Simulation summary

K2Fe(SO4)F3 [Pbcn] by r²SCAN+U → average phonon frequency of the K atoms 116 1/cm, average phonon frequency of the Fe atoms 270 1/cm, average phonon frequency of the S atoms 678 1/cm, average phonon frequency of the O atoms 504 1/cm, average phonon frequency of the F atoms 272 1/cm